First-principles data

Crystal, Symmetry, Functional, Width of the photon-energy range with hyperbolic dispersion [eV], "Mean ε2 over 800–2500 nm (interband only, no Drude term)"
Ga3Au2Sr3, "Cmcm, #63", DFT-r2SCAN, 0.00, 34
Pd2CaSi2, "I4/mmm, #139", DFT-r2SCAN, 0.00, 31
Hf4RhAl, I422, DFT-r2SCAN, 0.00, 63
Pd4Sr3Si4, "Immm, #71", DFT-r2SCAN, 0.00, 32
Al4Au4Mg3, "Immm, #71", DFT-r2SCAN, 0.00, 52
GaIr3Ca2, "R-3m, #166", DFT-r2SCAN, 0.00, 48
Zn4CuMg8, "I4/m, #87", DFT-r2SCAN, 0.00, 79
Bi2LaSb2, "Cmcm, #63", r2SCAN+rVV10, 0.00, 43
Ti8SrS16, "P-3m1, #164", r2SCAN+rVV10, 0.20, 4.4
MgGa, Pmma, DFT-r2SCAN, 0.00, 53
Ni3Y2, "Immm, #71", DFT-r2SCAN, 0.00, 36
Rh3V12Si, "Pmmm, #47", DFT-r2SCAN, 0.00, 74
Cu2MnGe, P4/mmm, DFT-r2SCAN, 0.00, 44
Y5GeTe5, "C2/m, #12", r2SCAN+rVV10, 0.00, 2.2
RhLa2, "Cmcm, #63", DFT-r2SCAN, 0.00, 44
Bi2In, "I4/mmm, #139", r2SCAN+rVV10, 0.23, 34
SnGa2Pd2Sc, "P-3m1, #164", DFT-r2SCAN, 0.00, 38
Pd4Hf3Mg, "P4/mmm, #123", DFT-r2SCAN, 0.00, 26
Y4NiCu3, Pmm2, DFT-r2SCAN, 0.00, 41
PtPd3Ca2, "R-3m, #166", DFT-r2SCAN, 0.00, 36
Ga6Sm, "P4/nbm, #125", DFT-r2SCAN, 0.00, 39
Pt14RhSb, "Cmmm, #65", DFT-r2SCAN, 0.00, 55
Zn8AuPd3, "C2/m, #12", DFT-r2SCAN, 0.00, 17
Ba3Cu9Zn2, Immm, DFT-r2SCAN, 0.00, 39
BiZnMg6, "Amm2, #38", DFT-r2SCAN, 0.00, 79
Al8Cu4Dy, "I4/mmm, #139", DFT-r2SCAN, 0.00, 58
SrNi6In6, Immm, DFT-r2SCAN, 0.00, 41
Tl2Sr, "P6_3/mmc, #194", DFT-r2SCAN, 0.00, 29
Pt6La2GeB, "I4mm, #107", DFT-r2SCAN, 0.00, 29
InPd2Ba, "Pmmn, #59", DFT-r2SCAN, 0.54, 27
In4CuRh3, "I4/mmm, #139", DFT-r2SCAN, 0.00, 28
AgMg5, "P-62m, #189", DFT-r2SCAN, 0.00, 55